Simulation summary

## Y2MgPd3 in P-3m1
DFT-r2SCAN results
g(EF): 0.48 per eV per atom

## AgV4S8 in F-43m
DFT-r2SCAN results
g(EF): 0.74 per eV per atom

## Rh4InSb3 in Pm
DFT-r2SCAN results
g(EF): 0.19 per eV per atom

## Y3As2P in P-3m1
DFT-r2SCAN results
g(EF): 0.077 per eV per atom

## V3Mn5 in Cmmm
DFT-r2SCAN results
g(EF): 0.33 per eV per atom

## NdAgAs2 in Pnma
DFT-r2SCAN results
g(EF): 0.12 per eV per atom

## Ba2SrZn2Ge2 in R-3m
r2SCAN+rVV10 results
g(EF): 0.41 per eV per atom

## CaCuAl in P-62m
DFT-r2SCAN results
g(EF): 0.47 per eV per atom

## Ca4Ag2Sn in R-3m
DFT-r2SCAN results
g(EF): 0.28 per eV per atom

## MgMnRu2 in P4/mmm
DFT-r2SCAN results
g(EF): 0.50 per eV per atom

## Rb4KCd3F12 in Im-3m
DFT-r2SCAN results
g(EF): 0.29 per eV per atom

## IrAgZn2 in P4/mmm
DFT-r2SCAN results
g(EF): 0.25 per eV per atom

## Ni13Rh2 in P-1
DFT-r2SCAN results
g(EF): 1.01 per eV per atom

## LaB6 in Pm-3m
DFT-r2SCAN results
g(EF): 0.11 per eV per atom

## La6Ag2C in P21/c
DFT-r2SCAN results
g(EF): 0.96 per eV per atom

## BaCa2Si2 in P21/m
DFT-r2SCAN results
g(EF): 0.27 per eV per atom